Computed values

[r²SCAN+rVV10] amorphous Ge46S49Te5 (remark: a learned potential made the glass): high-frequency dielectric constant = 8.87, static dielectric constant κ = 16.3
[r²SCAN+rVV10] amorphous 45TiO2–36.7BaO–18.3Nb2O5 (mol%) (remark: a learned potential made the glass): high-frequency dielectric constant = 4.03, static dielectric constant κ = 18.9
[r²SCAN+rVV10] amorphous 70SnO2–30ZnO (mol%) (remark: a learned potential made the glass): high-frequency dielectric constant = 4.28, static dielectric constant κ = 14.1
[r²SCAN+rVV10] amorphous 61.1HfO2–22.1TiO2–11.6SiO2–5.3Y2O3 (mol%) (remark: a learned potential made the glass): high-frequency dielectric constant = 4.25, static dielectric constant κ = 19.5
[r²SCAN+rVV10] amorphous 57SiO2–24CaO–19BaO (mol%) (remark: a learned potential made the glass): high-frequency dielectric constant = 2.69, static dielectric constant κ = 8.93
[r²SCAN+rVV10] a-Si0.63Al0.37O1.343N0.315 (remark: a learned potential made the glass): high-frequency dielectric constant = 2.70, static dielectric constant κ = 6.41
[r²SCAN+rVV10] amorphous Ti88Sr12 oxide (remark: a learned potential made the glass): high-frequency dielectric constant = 5.25, static dielectric constant κ = 29.3
[r²SCAN+rVV10] amorphous 67.5HfO2–32.5Ta2O5 (mol%) (remark: a learned potential made the glass): high-frequency dielectric constant = 4.43, static dielectric constant κ = 19.2